DFT results

Calculations on a native oxygen interstitial in Ba3SiO5 (space group I4/mcm) with DD-RSH-CAM (remark: further charges may be stable) yield a transition level above valence band (0/-2) of 3.86 eV and a transition level below conduction band (0/-2) of 2.67 eV.
Calculations on Rb2Co2RhS4 (space group Fmmm) with DFT (r2SCAN) yield a magnetisation of 0.17 T.
Calculations on AcTiO3Cl (space group C2/m) with hybrid DFT (HSE06) yield a computed least direct gap of 5.05 eV, a computed band gap with spin-orbit coupling of 4.86 eV and a computed least direct gap with spin-orbit coupling of 5.01 eV.
With DFT (r2SCAN), we obtain for VWRuPt (space group Pmmm) a states at the Fermi level per eV per atom of its element (V 3d) of 1.08, a states at the Fermi level per eV per atom of its element (W 5d) of 0.65, a states at the Fermi level per eV per atom of its element (Ru 4d) of 0.54 and a states at the Fermi level per eV per atom of its element (Pt 5d) of 0.21.